DFT results

* Sr2Cu2NpSe5 (strontium copper neptunium selenide) (C2/m, #12): r2SCAN+rVV10 net magnetic moment μ 0.00 μB per atom
* LuBiO4 (lutetium bismuth oxide) (P2/c, #13), hole transport: r2SCAN+SOC (remark: The undoped crystal's own electrons and holes change the coefficient by 10 μV/K or more up to 10¹⁹ per cm³ at 900 K, and the second set's often at heavier doping and lower temperature too. Those values, of which some even have their sign reversed, hang on the gap, and on giving electrons and holes the same relaxation time. r2SCAN usually makes a gap too narrow. HSE06 gives these bands a gap of 2.06 eV) S at carrier concentration 1e+18 cm⁻³ and T = 900 K -221 μV K⁻¹, S at carrier concentration 1e+19 cm⁻³ and T = 900 K 590 μV K⁻¹, S at carrier concentration 1e+20 cm⁻³ and T = 900 K 454 μV K⁻¹, S at carrier concentration 1e+21 cm⁻³ and T = 900 K 259 μV K⁻¹
* BaAuZn2P (barium gold zinc phosphide) (I4mm, #107): r2SCAN meta-GGA N(EF) including spin-orbit coupling 0.24 per eV per atom
* Bi6GeTe10 (R-3m, #166), tellurium monovacancy (V_Te), 6c site at fractional coordinates (0, 0, 0.18), growth optimized for forming this defect: r2SCAN+rVV10 with HSE06 band edges (remark: further charges may be stable) defect formation energy of the +2 charge state for EF at the valence band edge 0.85 eV, defect formation energy of the +1 charge state for EF at the valence band edge 1.26 eV, defect formation energy of the 0 charge state for EF at the valence band edge 1.46 eV, defect formation energy of the -1 charge state for EF at the valence band edge 2.24 eV, defect formation energy of the -2 charge state for EF at the valence band edge 2.94 eV